First-principles data

Compound; Symmetry; Functional; Energy offset between the first and second valence bands [eV]
monoclinic In2K2Sb2O; C2/m, monoclinic; r2SCAN+rVV10; 0.17
monoclinic HfCu2Sr2S5; C2/m, monoclinic; r2SCAN meta-GGA; 0.09
monoclinic BiF5; C2/c, monoclinic; r2SCAN+rVV10; 0.00
tetragonal Cs2S2; P41212, tetragonal; r2SCAN+rVV10; 0.00
orthorhombic TiAlTlO4; Imm2, orthorhombic; r2SCAN meta-GGA; 0.05
triclinic C16H18Cl2N4; P-1, triclinic; r2SCAN+rVV10; 0.29
trigonal Al3Sr3Ge2SbO14; P321, trigonal; r2SCAN meta-GGA; 0.00
Sr5(BO3)3Cl; C2221; r2SCAN meta-GGA; 0.01
rhombohedral ordered K0.5Na0.5BH4; R-3m, rhombohedral; r2SCAN meta-GGA; 0.12
monoclinic In3K2CsBr6; C2/m, monoclinic; r2SCAN+rVV10; 0.20
rhombohedral In2ErKBr6; R3, rhombohedral; r2SCAN+rVV10; 0.22
trigonal K2NaAg3C6N6; P-31m, trigonal; r2SCAN meta-GGA; 0.00
triclinic C3H9AsN6O4; P-1, triclinic; r2SCAN+rVV10; 0.01
monoclinic HfRbSe3; C2/m, monoclinic; r2SCAN+rVV10; 1.25
mimetite (Pb5As3O12Cl); -; r2SCAN meta-GGA; 0.00
monoclinic ordered Mg0.5Hg0.5Se; P21/m, monoclinic; r2SCAN+rVV10; 0.00
tetragonal SnSb4O12; I4/mmm, tetragonal; r2SCAN meta-GGA; 0.06
monoclinic SiPN3; P21, monoclinic; r2SCAN meta-GGA; 0.11
YTiSbO6; P-31c; r2SCAN meta-GGA; 0.00
spodiosite-type Ca2PO4Cl; -; r2SCAN meta-GGA; 0.00
orthorhombic CuTl2LiTe2; Ibam, orthorhombic; r2SCAN+rVV10; 0.16
orthorhombic AuBaSeF; Cmme, orthorhombic; r2SCAN meta-GGA; 0.35
C12H11BrN2O; P-1; r2SCAN+rVV10; 0.13
tetragonal BeLiAsO4; I-4, tetragonal; r2SCAN meta-GGA; 0.12
triclinic C17H18N2O3; P-1, triclinic; r2SCAN+rVV10; 0.20
Ba2InSbTe5; Pnma; r2SCAN+rVV10; 0.00
monoclinic C8H5FO4; P21/m, monoclinic; r2SCAN+rVV10; 0.00
hexagonal ordered Li3As0.5P0.5; P-6m2, hexagonal; r2SCAN meta-GGA; 0.00
Na2InAsTe4; P2/m; r2SCAN+rVV10; 0.05
monoclinic KRbGeSeS2; C2/m, monoclinic; r2SCAN+rVV10; 0.09
rhombohedral LaRhB2O6; R-3, rhombohedral; r2SCAN meta-GGA; 0.17
orthorhombic RbSb3Se5; Pnma, orthorhombic; r2SCAN+rVV10; 0.00